Simulation summary

We ran hybrid DFT (HSE06) on hole-type charge carriers in HoB2C2 (P4/mbm, no. 127) and found that its thermoelectric power (TEP) at 900 K with doping of 1e+18 per cubic centimetre is -12 μV/K, its thermoelectric power (TEP) at 900 K with doping of 1e+19 per cubic centimetre is -12 μV/K, its thermoelectric power (TEP) at 900 K with doping of 1e+20 per cubic centimetre is -12 μV/K and its thermoelectric power (TEP) at 900 K with doping of 1e+21 per cubic centimetre is -13 μV/K.
When hole-type charge carriers in vanadium diarsenide (C2/m, no. 12) is calculated with r2SCAN with spin–orbit coupling (remark: The undoped crystal's own electrons and holes change the coefficient by 10 μV/K or more up to 10²¹ per cm³ at 300 K, up to 10²¹ at 600 K and up to 10²¹ at 900 K, and the second set's often at heavier doping and lower temperature too. Those values, of which some even have their sign reversed, hang on the overlap, and on giving electrons and holes the same relaxation time. r2SCAN can close a real gap. HSE06 gives these bands no gap), the thermoelectric power (TEP) at 900 K with doping of 1e+18 per cubic centimetre is -15 μV/K, the thermoelectric power (TEP) at 900 K with doping of 1e+19 per cubic centimetre is -15 μV/K, the thermoelectric power (TEP) at 900 K with doping of 1e+20 per cubic centimetre is -9 μV/K and the thermoelectric power (TEP) at 900 K with doping of 1e+21 per cubic centimetre is 48 μV/K.
We ran HSE06 with spin–orbit coupling on holes in MgSnTe2 (R-3m) and found that its thermoelectric power (TEP) at 900 K with doping of 1e+18 per cubic centimetre is -109 μV/K, its thermoelectric power (TEP) at 900 K with doping of 1e+19 per cubic centimetre is -88 μV/K and its thermoelectric power (TEP) at 900 K with doping of 1e+20 per cubic centimetre is 72 μV/K.
We ran HSE06 with spin–orbit coupling on hole-type charge carriers in dipotassium tetrachloroplatinate (P4/mmm, no. 123) and found that its thermoelectric power (TEP) at 900 K with doping of 1e+18 per cubic centimetre is 786 μV/K, its thermoelectric power (TEP) at 900 K with doping of 1e+19 per cubic centimetre is 588 μV/K, its thermoelectric power (TEP) at 900 K with doping of 1e+20 per cubic centimetre is 389 μV/K and its thermoelectric power (TEP) at 900 K with doping of 1e+21 per cubic centimetre is 186 μV/K.